First-principles data

[DFT-r2SCAN] Ca-Sc-In compound CaSc5In3 (P63/mcm): modulus of rigidity = 42.0 GPa, E-modulus = 103 GPa, lateral contraction ratio ν = 0.23, D_calc = 4.67 g/cc, bulk modulus = 61.9 GPa, Ranganathan–Ostoja-Starzewski anisotropy index = 0.07
[r²SCAN+rVV10] In3AsTe3 (Cm): modulus of rigidity = 18 GPa, E-modulus = 45 GPa
[r²SCAN+rVV10] rubidium yttrium telluride RbYTe2 (P63/mmc): modulus of rigidity = 18.9 GPa, E-modulus = 47.2 GPa, lateral contraction ratio ν = 0.25, D_calc = 4.85 g/cc, bulk modulus = 31.6 GPa, Ranganathan–Ostoja-Starzewski anisotropy index = 0.03
[DFT-r2SCAN] Ca-Y-Ni compound Ca3YNi8 (R3m): modulus of rigidity = 42.8 GPa, E-modulus = 113 GPa, lateral contraction ratio ν = 0.32, D_calc = 6.24 g/cc, bulk modulus = 107 GPa, Ranganathan–Ostoja-Starzewski anisotropy index = 0.22
[DFT-r2SCAN] Ca-Ru-Al compound CaRuAl11 (C2/m): modulus of rigidity = 50.1 GPa, E-modulus = 128 GPa, lateral contraction ratio ν = 0.27, D_calc = 3.33 g/cc, bulk modulus = 94.0 GPa, Ranganathan–Ostoja-Starzewski anisotropy index = 0.16
[DFT-r2SCAN] La5Si3O13 (P63/m): modulus of rigidity = 48.0 GPa, E-modulus = 128 GPa, lateral contraction ratio ν = 0.33, D_calc = 5.47 g/cc, bulk modulus = 126 GPa, Ranganathan–Ostoja-Starzewski anisotropy index = 0.18
[DFT-r2SCAN] ordered Ga0.5Al0.5P (P-4m2): modulus of rigidity = 54.4 GPa, E-modulus = 136 GPa, lateral contraction ratio ν = 0.25, D_calc = 3.23 g/cc, bulk modulus = 89.0 GPa, Ranganathan–Ostoja-Starzewski anisotropy index = 0.46
[DFT-r2SCAN] Ti-Rh-Zn compound TiRh3Zn2 (Cmmm): modulus of rigidity = 85.9 GPa, E-modulus = 226 GPa, lateral contraction ratio ν = 0.32, D_calc = 9.88 g/cc, bulk modulus = 204 GPa, Ranganathan–Ostoja-Starzewski anisotropy index = 0.24
[r²SCAN+U] beta-VO5S: modulus of rigidity = 44.7 GPa, E-modulus = 109 GPa, lateral contraction ratio ν = 0.21, D_calc = 3.29 g/cc, bulk modulus = 52.7 GPa, Ranganathan–Ostoja-Starzewski anisotropy index = 2.1 [observed: VO5S (α, P4/n): density 3.36 g/cm³ (powder, X-ray density)]
[DFT-r2SCAN] scandium telluride ScTe (Fm-3m): modulus of rigidity = 33 GPa, E-modulus = 84 GPa
[DFT-r2SCAN] holmium copper germanide HoCuGe (P63mc): modulus of rigidity = 60.2 GPa, E-modulus = 149 GPa, lateral contraction ratio ν = 0.24, D_calc = 9.05 g/cc, bulk modulus = 90.1 GPa, Ranganathan–Ostoja-Starzewski anisotropy index = 1.0
[DFT-r2SCAN] ScAgAl2 (Pnma): modulus of rigidity = 59.9 GPa, E-modulus = 148 GPa, lateral contraction ratio ν = 0.24, D_calc = 4.79 g/cc, bulk modulus = 94.5 GPa, Ranganathan–Ostoja-Starzewski anisotropy index = 0.17
[DFT-r2SCAN] Pd-Ag-Au compound Pd4AgAu4 (I4/mmm): modulus of rigidity = 40.2 GPa, E-modulus = 111 GPa, lateral contraction ratio ν = 0.39, D_calc = 15 g/cc, bulk modulus = 162 GPa, Ranganathan–Ostoja-Starzewski anisotropy index = 1.4
[DFT-r2SCAN] AgTi4S8 (C2/m): modulus of rigidity = 24.8 GPa, E-modulus = 63.1 GPa, lateral contraction ratio ν = 0.27, D_calc = 3.56 g/cc, bulk modulus = 39.2 GPa, Ranganathan–Ostoja-Starzewski anisotropy index = 4.5
[DFT-PBEsol] scandium zirconium nitride Sc5ZrN4 (Cm): modulus of rigidity = 102 GPa, E-modulus = 249 GPa
[r²SCAN+rVV10] Bi3InS6 (P21/m), no spin: modulus of rigidity = 15.7 GPa, E-modulus = 41.8 GPa
[DFT-r2SCAN] Zr-Ga compound Zr3Ga2 (P4/mbm): modulus of rigidity = 72 GPa, E-modulus = 178 GPa
[DFT-r2SCAN] silver telluride Ag7Te (Fm-3m): modulus of rigidity = 18.8 GPa, E-modulus = 52.5 GPa, lateral contraction ratio ν = 0.40, D_calc = 9.77 g/cc, bulk modulus = 86.4 GPa, Ranganathan–Ostoja-Starzewski anisotropy index = 2.2
[DFT-r2SCAN] Ti-V-W compound TiVW6 (P4/mmm): modulus of rigidity = 104 GPa, E-modulus = 276 GPa, lateral contraction ratio ν = 0.33, D_calc = 16.1 g/cc, bulk modulus = 276 GPa, Ranganathan–Ostoja-Starzewski anisotropy index = 0.10
[DFT-r2SCAN] yttrium platinum silicide YPtSi2 (Immm): modulus of rigidity = 77.3 GPa, E-modulus = 196 GPa, lateral contraction ratio ν = 0.27, D_calc = 7.85 g/cc, bulk modulus = 139 GPa, Ranganathan–Ostoja-Starzewski anisotropy index = 0.36
[DFT-r2SCAN] Er-Pd-Sn compound ErPdSn (Pnma): modulus of rigidity = 40.5 GPa, E-modulus = 108 GPa, lateral contraction ratio ν = 0.33, D_calc = 10.1 g/cc, bulk modulus = 103 GPa, Ranganathan–Ostoja-Starzewski anisotropy index = 0.36
[DFT-r2SCAN] hafnium zirconium cobalt antimonide HfZrCo2Sb2 (Pm): modulus of rigidity = 88.6 GPa, E-modulus = 222 GPa, lateral contraction ratio ν = 0.25, D_calc = 9.48 g/cc, bulk modulus = 149 GPa, Ranganathan–Ostoja-Starzewski anisotropy index = 0.16
[r²SCAN+rVV10] BiLa4SbTe2 (P2/m): modulus of rigidity = 30.9 GPa, E-modulus = 78.6 GPa, lateral contraction ratio ν = 0.27, D_calc = 6.83 g/cc, bulk modulus = 57.6 GPa, Ranganathan–Ostoja-Starzewski anisotropy index = 2.4
[DFT-r2SCAN] Pd-Ag compound PdAg3 (Pm-3m): modulus of rigidity = 33.3 GPa, E-modulus = 91.5 GPa, lateral contraction ratio ν = 0.37, D_calc = 10.8 g/cc, bulk modulus = 121 GPa, Ranganathan–Ostoja-Starzewski anisotropy index = 1.4
[r²SCAN+U] lanthanum copper oxide LaCu2O4 (C2/c): modulus of rigidity = 52 GPa, E-modulus = 141 GPa
[DFT-r2SCAN] Nb-W-Mn compound Nb4WMn5 (P4/mmm): modulus of rigidity = 110 GPa, E-modulus = 288 GPa, lateral contraction ratio ν = 0.31, D_calc = 9.85 g/cc, bulk modulus = 246 GPa, Ranganathan–Ostoja-Starzewski anisotropy index = 0.50
[DFT-r2SCAN] La2Ga4Al3 (Cmce): modulus of rigidity = 49.8 GPa, E-modulus = 122 GPa, lateral contraction ratio ν = 0.22, D_calc = 5.66 g/cc, bulk modulus = 73.2 GPa, Ranganathan–Ostoja-Starzewski anisotropy index = 0.04
[r²SCAN+rVV10] BaGeTe3 (C2/m): modulus of rigidity = 7.3 GPa, E-modulus = 20.0 GPa, lateral contraction ratio ν = 0.37, D_calc = 5.45 g/cc, bulk modulus = 23.1 GPa, Ranganathan–Ostoja-Starzewski anisotropy index = 12
[r²SCAN+rVV10] tantalum vanadium antimonide TaV4Sb4 (I4/m): modulus of rigidity = 50 GPa, E-modulus = 118 GPa
[r²SCAN+rVV10] magnesium palladium silicide Mg3Pd4Si (P4/mmm): modulus of rigidity = 39 GPa, E-modulus = 104 GPa
[DFT-r2SCAN] Zn2GeSiP4 (I-4): modulus of rigidity = 57 GPa, E-modulus = 142 GPa
[r²SCAN+rVV10] Li8AsCl5 (C2/m): modulus of rigidity = 12 GPa, E-modulus = 31 GPa